First-principles data

At the DFT-r2SCAN level, HfAuAl (space group F-43m) shows an effective mass of electrons of 0.39 m_e.
According to optB88-vdW, Ba2Se3S (space group P1, triclinic) (remark: doubtful) has an effective mass of electrons of 0.16 m_e.
At the r2SCAN+rVV10 level, C4H5N3S (space group P21/c, monoclinic) shows an effective mass of electrons of 12.00 m_e.
According to DFT (LDA), SrAg2Te2 (space group C2/c) has an effective mass of electrons of 0.16 m_e.
According to DFT-HSE06, Zn2Pb3STe4 (space group Cm, monoclinic) has an effective mass of electrons of 0.38 m_e.
According to DFT-r2SCAN, Cs2AgCl (space group R3m) has an effective mass of electrons of 0.43 m_e.
At the DFT-r2SCAN level, CuCaN (space group C2/c, monoclinic) shows an effective mass of electrons of 0.35 m_e.
According to DFT-r2SCAN, CoCs3H6 (space group Fm-3m, cubic) has an effective mass of electrons of 0.58 m_e.
According to r2SCAN+rVV10, UBaRbSe4 (space group I4mm, tetragonal) has an effective mass of electrons of 3.70 m_e.
According to HSE06 + spin-orbit coupling, BaZnCO3F2 (space group P63/m, hexagonal) has an effective mass of electrons of 0.54 m_e.
According to DFT-HSE06, TiBaAsPS8 (space group P3, trigonal) (remark: doubtful) has an effective mass of electrons of 2.20 m_e.
At the DFT-HSE06 level, CaAu2SiTe4 (space group I-42m, tetragonal) shows an effective mass of electrons of 0.10 m_e.
At the DFT-PBEsol level, NaInSnF6 (space group P312) shows an effective mass of electrons of 0.66 m_e.
According to DFT-PBEsol, Li2PbI4 (space group C2/m) has an effective mass of electrons of 0.35 m_e.
According to DFT-r2SCAN, PuCdMg2O6 (space group R3, rhombohedral) has an effective mass of electrons of 19.00 m_e.
At the r2SCAN+rVV10 level, C6H14N8O10S (space group C2/c) shows an effective mass of electrons of 11.00 m_e.
At the DFT-r2SCAN level, Cr5CsS8 (space group C2/m, monoclinic) shows an effective mass of electrons of 1.30 m_e.
According to r2SCAN+rVV10, C9H10NO12Pr (space group P-1) has an effective mass of electrons of 6.10 m_e.
At the DFT-r2SCAN level, NaPdUSe3 (space group Cmcm) shows an effective mass of electrons of 2.20 m_e.
At the DFT-r2SCAN level, CeLi2Rb2O4 (space group C2/m, monoclinic) shows an effective mass of electrons of 29.00 m_e.
According to HSE06+D3, C18H10Cl2P2 (space group P21/c, monoclinic) has an effective mass of electrons of 2.88 m_e.
At the r2SCAN+rVV10 level, CmTeI (space group Pmmn) shows an effective mass of electrons of 2.50 m_e.
According to r2SCAN+rVV10, SnZrBr6 (space group C2/m, monoclinic) has an effective mass of electrons of 1.40 m_e.
According to r2SCAN+rVV10, BaN (space group C2/m, monoclinic) has an effective mass of electrons of 2.10 m_e.